Within PET-MAD-S 1.6 (machine-learned potential), Cu1 Pb1 S7 Y3 in P63, hexagonal is found to have a unit-cell volume (24 atoms) of 521.8 Å³. Within GGA-PBE, Li1 Na3 O12 V4 in C2, monoclinic is found to have a unit cell volume (40 atoms) of 567.5 Å³. Within r²SCAN, Al2 Ca1 Hf1 O6 in R32, rhombohedral is found to have a unit cell volume (hexagonal axes, Z = 3) of 293.3 Å³. Within HSE, Cd1 O6 V2 in Amm2, orthorhombic is found to have a unit cell volume of 310.3 Å³, a number of atoms in the cell of 18 and a volume per atom of 17.24 Å³. Within vdW-DF-C09, Au2 Ba1 Mg2 in I4/mmm, tetragonal is found to have a cell volume (Z = 2) of 247.6 Å³. Tl3ScPu2Te6 in C2/m was studied in r2SCAN+rVV10, where its volume of the conventional unit cell equals 817.0 Å³, its number of formula units Z equals 2 and its volume per atom equals 34.04 Å³. Within r²SCAN, F8 Hf1 Zr1 in C2, monoclinic is found to have a conventional cell volume of 729.6 Å³ and a number of formula units Z of 6. Zr4CdC2As in P-6m2 was studied in GGA-PBEsol, where its unit cell volume equals 135.8 Å³ and its number of formula units Z equals 1. Nb2 Ni1 Pt1 in C2/m, monoclinic was studied in r²SCAN, where its unit cell volume (16 atoms) equals 244.0 Å³. B2 C1 Ho1 Pd2 in I4/mmm, tetragonal was studied in r²SCAN, where its unit-cell volume (Z = 2) equals 150.8 Å³. Within GGA-PBE, C3 Ti2 V1 in I4/mmm, tetragonal is found to have a unit-cell volume of 117.0 Å³ and a number of formula units Z of 2. Within r2SCAN+rVV10, Mo1 Sn2 Te8 W1 in P3m1, trigonal is found to have a volume of the conventional unit cell of 341.6 Å³, a number of formula units Z of 1 and a volume per atom of 28.47 Å³. Within r²SCAN, Au1 Lu2 in Pnma, orthorhombic is found to have a unit cell volume of 290.4 Å³ and a number of formula units Z of 4. NaLi2MnBr6 in P1 was studied in r2SCAN+U+rVV10, where its unit cell volume (10 atoms) equals 247.9 Å³ and its volume per atom equals 24.79 Å³. Within GGA-PBEsol, Ga3 La4 Si5 in Cm, monoclinic is found to have a unit cell volume (24 atoms) of 516.8 Å³. galena (PbS) in Fm-3m, cubic was studied in PW91, where its unit cell volume (Z = 4) equals 215.7 Å³ and its volume per atom equals 26.97 Å³. W4Se3Te5 in Cm was studied in r2SCAN+rVV10, where its conventional cell volume equals 577.7 Å³ and its number of formula units Z equals 2. Within r2SCAN+U, F3 Ni1 in C2/c, monoclinic is found to have a cell volume (Z = 4) of 170.7 Å³ and a volume per atom of 10.67 Å³. AlGaAs2 in Cm was studied in DFT-LDA, where its volume of the unit cell (8 atoms) equals 178.1 Å³. cubic V3Si was studied in GGA-PBE, where its cell volume V (8 atoms) equals 103.8 Å³. Within GGA-PBEsol, Co1 P1 Ta4 in P4/mcc, tetragonal is found to have a cell volume of 182.5 Å³ and a number of atoms in the cell of 12. Within PET-MAD-S 1.6 (machine-learned potential), In2Al2As3Sb in Pm is found to have a volume of the unit cell of 215.9 Å³ and a number of formula units Z of 1. Bi2 Sc1 V2 Zr1 in I4mm, tetragonal was studied in PET-OMAD-S (machine-learned potential), where its volume of the conventional unit cell equals 241.9 Å³ and its number of formula units Z equals 2. Within EAM (force field), Mo1 Ta1 in C2/m, monoclinic is found to have a unit cell volume (12 atoms) of 200.9 Å³.